First-principles data

NiPt5Fe2 (space group I4/mmm), -3.6% biaxial strain in the (001) plane by r2SCAN+rVV10 -> net magnetic moment 1.19 μB per atom
As1 Ga1 In1 Li1 S2 (space group Imm2) by r2SCAN meta-GGA -> net magnetic moment 0.00 μB per atom
Au3 Ni1 Y4 (space group Pmm2) by r2SCAN meta-GGA -> net magnetic moment 0.00 μB per atom
Ba2MnB2O6 (space group C2/m), spins alternating (010) planes by r2SCAN meta-GGA -> net magnetic moment 0.00 μB per atom